First-principles data

GdBaLiO₃ (space group Cmcm)
functional: r2SCAN meta-GGA
second-order elastic constant C44: 14.9 GPa
second-order elastic constant C55: 66.1 GPa
second-order elastic constant C66: 40.4 GPa

Sn₃Te₃Se (space group P2₁/m)
functional: r2SCAN+rVV10
second-order elastic constant C11: 57.0 GPa
second-order elastic constant C12: 38.8 GPa
second-order elastic constant C13: 13.4 GPa
second-order elastic constant C22: 73.2 GPa
second-order elastic constant C23: 22.3 GPa
second-order elastic constant C33: 76.7 GPa

TiSrF₆ (space group R3̄)
functional: r2SCAN meta-GGA
second-order elastic constant C15: -7.5 GPa

InIrCa₃ (space group Fmmm)
functional: r2SCAN meta-GGA
second-order elastic constant C11: 81.5 GPa
second-order elastic constant C12: 33.2 GPa
second-order elastic constant C13: 34.0 GPa
second-order elastic constant C22: 72.7 GPa
second-order elastic constant C23: 23.4 GPa
second-order elastic constant C33: 73.3 GPa

NiZnF₄ (space group P1̄)
functional: r2SCAN+U
second-order elastic constant C45: -8.6 GPa
second-order elastic constant C46: -3.3 GPa
second-order elastic constant C56: -0.2 GPa

CrBa₂O₅ (space group C2/m)
functional: r2SCAN meta-GGA
remark: elastically unstable
second-order elastic constant C46: -1.4 GPa

Cu₆La₂CaBa₃O₁₃ (space group Cm)
functional: r2SCAN meta-GGA
second-order elastic constant C11: 220 GPa
second-order elastic constant C12: 93.9 GPa
second-order elastic constant C13: 53.8 GPa
second-order elastic constant C22: 215 GPa
second-order elastic constant C23: 56.1 GPa
second-order elastic constant C33: 132 GPa

Sc₇NiI₁₂ (space group R3̄)
functional: r2SCAN+rVV10
second-order elastic constant C11: 49.4 GPa
second-order elastic constant C12: 12.7 GPa
second-order elastic constant C13: 11.0 GPa
second-order elastic constant C33: 53.4 GPa
second-order elastic constant C44: 15.7 GPa
second-order elastic constant C14: -1.2 GPa

PdNi₆Cr₂ (space group C2/m)
functional: r2SCAN meta-GGA
second-order elastic constant C11: 303 GPa
second-order elastic constant C12: 152 GPa
second-order elastic constant C13: 110 GPa
second-order elastic constant C22: 258 GPa
second-order elastic constant C23: 154 GPa
second-order elastic constant C33: 304 GPa

ZnHo₂S₄ (space group Pnma)
functional: r2SCAN meta-GGA
second-order elastic constant C44: 32.6 GPa
second-order elastic constant C55: 32.1 GPa
second-order elastic constant C66: 29.8 GPa

ZnCrTiP₃O₁₂ (space group R3c)
functional: r2SCAN+U
second-order elastic constant C11: 261 GPa
second-order elastic constant C12: 120 GPa
second-order elastic constant C13: 95.5 GPa
second-order elastic constant C33: 219 GPa
second-order elastic constant C44: 52.8 GPa
second-order elastic constant C14: -4.3 GPa

Bi₂Sn₂Y₅ (space group Cmce)
functional: r2SCAN+rVV10
second-order elastic constant C44: 32.6 GPa
second-order elastic constant C55: 39.2 GPa
second-order elastic constant C66: 16.9 GPa

In₂IrNd (space group Cmcm)
functional: r2SCAN meta-GGA
second-order elastic constant C44: 45.2 GPa
second-order elastic constant C55: 70.3 GPa
second-order elastic constant C66: 20.8 GPa

GeSb2Te4 (space group R3m)
functional: r2SCAN+rVV10
second-order elastic constant C11: 81.4 GPa
second-order elastic constant C12: 20.6 GPa
second-order elastic constant C13: 19.9 GPa
second-order elastic constant C33: 34.4 GPa
second-order elastic constant C44: 24.2 GPa
second-order elastic constant C14: 12.5 GPa

ZrSi₂ (space group Pnma)
functional: r2SCAN meta-GGA
second-order elastic constant C44: 124 GPa
second-order elastic constant C55: 55.9 GPa
second-order elastic constant C66: 111 GPa

Tm2Ni21B6 (space group Fm-3m)
functional: r2SCAN meta-GGA
second-order elastic constant C11: 330 GPa
second-order elastic constant C12: 168 GPa
second-order elastic constant C44: 91.4 GPa

ULi₄F₈ (space group Pnma)
functional: r2SCAN+U
second-order elastic constant C11: 94.4 GPa
second-order elastic constant C12: 52.5 GPa
second-order elastic constant C13: 34.3 GPa
second-order elastic constant C22: 117 GPa
second-order elastic constant C23: 37.6 GPa
second-order elastic constant C33: 91.0 GPa

CaMgSi2 (space group Pnma)
functional: r2SCAN meta-GGA
second-order elastic constant C44: 36.0 GPa
second-order elastic constant C55: 42.3 GPa
second-order elastic constant C66: 45.2 GPa

BaTi11O20 (space group P-1)
functional: r2SCAN+U
second-order elastic constant C11: 225 GPa
second-order elastic constant C12: 92.7 GPa
second-order elastic constant C13: 123 GPa
second-order elastic constant C22: 285 GPa
second-order elastic constant C23: 108 GPa
second-order elastic constant C33: 261 GPa

Sc6P3SeS2 (space group C2/m)
functional: r2SCAN meta-GGA
second-order elastic constant C44: 92.7 GPa
second-order elastic constant C55: 60.9 GPa
second-order elastic constant C66: 57.4 GPa
second-order elastic constant C15: 17.5 GPa
second-order elastic constant C25: -7.9 GPa
second-order elastic constant C35: -5.4 GPa

Mo₁₃Ta₃ (space group Amm2)
functional: r2SCAN meta-GGA
second-order elastic constant C11: 409 GPa
second-order elastic constant C12: 157 GPa
second-order elastic constant C13: 216 GPa
second-order elastic constant C22: 470 GPa
second-order elastic constant C23: 155 GPa
second-order elastic constant C33: 411 GPa

Fe₂La₅ (space group C2/c)
functional: r2SCAN meta-GGA
second-order elastic constant C46: -0.8 GPa

In₅PtSr (space group P4/mmm)
functional: r2SCAN meta-GGA
second-order elastic constant C11: 111 GPa
second-order elastic constant C12: 30.4 GPa
second-order elastic constant C13: 36.0 GPa
second-order elastic constant C33: 92.9 GPa
second-order elastic constant C44: 25.4 GPa
second-order elastic constant C66: 29.5 GPa

C₁₃H₁₅NO₄ (space group P1̄)
functional: r2SCAN+rVV10
second-order elastic constant C11: 16.0 GPa
second-order elastic constant C12: 7.1 GPa
second-order elastic constant C13: 8.1 GPa
second-order elastic constant C22: 27.4 GPa
second-order elastic constant C23: 9.9 GPa
second-order elastic constant C33: 26.2 GPa

HfSc₅P₆ (space group C2/m)
functional: r2SCAN meta-GGA
second-order elastic constant C44: 91.1 GPa
second-order elastic constant C55: 90.7 GPa
second-order elastic constant C66: 77.0 GPa
second-order elastic constant C15: -19.6 GPa
second-order elastic constant C25: 19.9 GPa
second-order elastic constant C35: -0.1 GPa

Sc4CuAl (space group Cm)
functional: r2SCAN meta-GGA
second-order elastic constant C11: 114 GPa
second-order elastic constant C12: 42.5 GPa
second-order elastic constant C13: 55.9 GPa
second-order elastic constant C22: 105 GPa
second-order elastic constant C23: 44.0 GPa
second-order elastic constant C33: 129 GPa

w-BN (space group P6₃mc)
functional: r2SCAN meta-GGA
second-order elastic constant C11: 978 GPa
second-order elastic constant C12: 135 GPa
second-order elastic constant C13: 59.5 GPa
second-order elastic constant C33: 1066 GPa
second-order elastic constant C44: 350 GPa

CaMgGa (space group Pmmn)
functional: r2SCAN meta-GGA
second-order elastic constant C44: 37.8 GPa
second-order elastic constant C55: 32.7 GPa
second-order elastic constant C66: 45.0 GPa

SnRhSr (space group C2/m)
functional: r2SCAN meta-GGA
second-order elastic constant C44: 21.3 GPa
second-order elastic constant C55: 23.8 GPa
second-order elastic constant C66: 37.4 GPa
second-order elastic constant C15: 5.7 GPa
second-order elastic constant C25: 13.1 GPa
second-order elastic constant C35: -7.0 GPa

SnCa₃Se₄ (space group P4/mmm)
functional: r2SCAN+rVV10
second-order elastic constant C11: 100 GPa
second-order elastic constant C12: 46.5 GPa
second-order elastic constant C13: 17.7 GPa
second-order elastic constant C33: 125 GPa
second-order elastic constant C44: 22.6 GPa
second-order elastic constant C66: 55.1 GPa

CrTiVTe4 (space group Cm)
functional: r2SCAN meta-GGA
second-order elastic constant C44: 28.5 GPa
second-order elastic constant C55: 25.2 GPa
second-order elastic constant C66: 32.5 GPa
second-order elastic constant C15: -7.1 GPa
second-order elastic constant C25: 11.9 GPa
second-order elastic constant C35: 8.4 GPa

CrCoO₄ (space group Pnma)
functional: r2SCAN+U
second-order elastic constant C11: 80.0 GPa
second-order elastic constant C12: 2.4 GPa
second-order elastic constant C13: 25.8 GPa
second-order elastic constant C22: 97.6 GPa
second-order elastic constant C23: 11.3 GPa
second-order elastic constant C33: 71.4 GPa